Computed values

formula & space group & case & functional & result \\
\hline
ScNbO4 & I41/a & - & r²SCAN & mass per unit volume 5.11 g/cm^3; energy relative to the most stable decomposition products 30 meV/atom; cohesive energy Ec 6.97 eV atom⁻¹ \\
AgS2Cl6 & P-1 & - & r²SCAN+rVV10 & maximum local moment m_max 0.25 μB; magnetization 0.00 T; energy change from FM to the most stable non-FM ordering -27 meV per magnetic atom \\
Cs3KI4 & Pm-3m & - & PBEsol & volume per atom 53.4 Å^3/atom \\
WMo2Ru & Fm-3m & - & PBE & volume per atom 15.5 Å^3/atom \\
Ir3Pd & Pm-3m & - & LDA (VWN) & density of states within about 0.4 eV of the Fermi energy 1.410 states/eV per atom \\
Sr2Be(CN)2 & I4/mmm & - & r²SCAN & mass per unit volume 3.42 g/cm^3; cohesive energy Ec 5.05 eV atom⁻¹; DOS(EF) 0.279 per eV per atom \\
antifluorite Na2Se & Fm-3m & +0.5% biaxial strain in the (111) plane & GW (G0W0@PBE) & computed minimum direct band gap 3.519 eV \\
chalcopyrite ZnSiN2 & - & temperature: 300, carriers: electrons, doping: 19 & AMSET in r²SCAN with spin-orbit coupling & S (AMSET, ne = 10¹⁹ cm⁻³, T = 300 K) -205 μV K⁻¹ \\